Calculations on elpasolite Cs2NaBiF6 (Fm-3m) with r2SCAN meta-GGA yield an energy above hull of 0.0 meV/atom, a cohesive energy of 3.86 eV/atom, a density of 5.30 g/cm³ and a formation energy with spin-orbit coupling of -2.804 eV/atom.
Calculations on Rb4SbBr (C2/c) with r2SCAN+rVV10 yield an energy above hull of 66 meV/atom, a cohesive energy of 2.21 eV/atom, a density of 2.84 g/cm³ and a formation energy with spin-orbit coupling of -0.940 eV/atom.
Calculations on Rb3AuHCl (P21/m) with r2SCAN+rVV10 yield an energy above hull of 59 meV/atom, a cohesive energy of 2.54 eV/atom, a density of 3.98 g/cm³ and a formation energy with spin-orbit coupling of -0.859 eV/atom.
With r2SCAN meta-GGA, we obtain for Sm3WO6(BO3) (P63) (remark: 4f levels left out) an energy above hull of 0.0 meV/atom, a density of 7.50 g/cm³ and a formation energy with spin-orbit coupling of -3.294 eV/atom.
Calculations on tellurium trioxide (Pnna) with r2SCAN meta-GGA yield an energy above hull of 42 meV/atom, a cohesive energy of 3.59 eV/atom, a density of 5.63 g/cm³ and a formation energy with spin-orbit coupling of -0.872 eV/atom. Experimentally, TeO3 (R-3c) has a density of 5.08 g/cm³ (288 to 298 K) and a formation enthalpy of -83.6 kcal/mol.
Calculations on K2SnCl4·H2O (Pnma) with r2SCAN meta-GGA yield an energy above hull of 0.0 meV/atom, a cohesive energy of 3.34 eV/atom, a density of 2.60 g/cm³ and a formation energy with spin-orbit coupling of -1.571 eV/atom.
Calculations on Cs2RuCl2F4 (Fmmm) with r2SCAN meta-GGA yield an energy above hull of 9 meV/atom, a cohesive energy of 3.78 eV/atom and a density of 4.07 g/cm³.
Calculations on SrCuF5 (C2/c) with r2SCAN meta-GGA yield an energy above hull of 12 meV/atom, a cohesive energy of 4.20 eV/atom and a density of 3.83 g/cm³.